First-principles data

r2SCAN predicts that Sc$_{4}$Ag$_{2}$ZnGa [No. 166] has an EFG tensor eigenvalue V$_{zz}$ for Ag of 0.40 ×10²¹ V/m², a η of the EFG at Ag of 0.00, an EFG tensor eigenvalue V$_{zz}$ for Zn of -0.21 ×10²¹ V/m², a η of the EFG at Zn of 0.00, a magnitude of e²qQ/h at the Zn site of 0.627 MHz and a highest zero-field quadrupole resonance frequency of the Zn nuclei of 0.188 MHz.
r2SCAN+rVV10 gives C$_{22}$H$_{26}$CdN$_{4}$O$_{6}$ [No. 5] an EFG tensor eigenvalue V$_{zz}$ for Cd of 7.70 ×10²¹ V/m² and a η of the EFG at Cd of 0.41.